DD-RSH-CAM with spin-orbit coupling predicts that rhombohedral BaCaMgH<sub>6</sub> [R3] has a computed bandgap of 5.7 eV.

LDA predicts that a sheet of SiTe [R-3m] (3 layers) has a cleavage energy of 0.2 J m-2.